DFT results

ensemble Monte Carlo (on r²SCAN's valleys corrected by HSE06) run on orthorhombic Ca2CdAs2 (Cmc2_1) finished: electron vd (100 kV/cm) = 0.84 10⁷ cm/s